First-principles data

Task: estimate the r2SCAN result for Rh2RuTa in No. 123.
Answer: free-carrier plasma energy without interband screening 6.23 eV, smallest eigenvalue of the unscreened plasma frequency tensor 5.96 eV, position of the lowest plasmon resonance 10.14 eV, solar absorptivity of the opaque material 37 %, luminous transmittance of a 10 nm thick film 11 % and hyperbolic window width 0.00 eV

Q: What does r2SCAN give for Y3Zn in No. 71?
A: The free-carrier plasma energy without interband screening is 2.89 eV, the smallest eigenvalue of the unscreened plasma frequency tensor is 2.50 eV, the position of the lowest plasmon resonance is 12.16 eV, the solar absorptivity of the opaque material is 44 %, the luminous transmittance of a 10 nm thick film is 27 % and the hyperbolic window width is 0.00 eV.

Q: What does r2SCAN give for MgAuGa in P-62m?
A: The free-carrier plasma energy without interband screening is 5.90 eV, the smallest eigenvalue of the unscreened plasma frequency tensor is 5.61 eV, the position of the lowest plasmon resonance is 11.12 eV, the −ε1/ε2 at 633 nm is 0.69, the solar absorptivity of the opaque material is 28 % and the luminous transmittance of a 10 nm thick film is 23 %.

Q: What does r2SCAN give for HfPd2Pt5 in No. 69?
A: The free-carrier plasma energy without interband screening is 4.20 eV, the smallest eigenvalue of the unscreened plasma frequency tensor is 3.79 eV, the −ε1/ε2 at 633 nm is 0.38, the solar absorptivity of the opaque material is 31 %, the luminous transmittance of a 10 nm thick film is 15 % and the hyperbolic window width is 0.00 eV.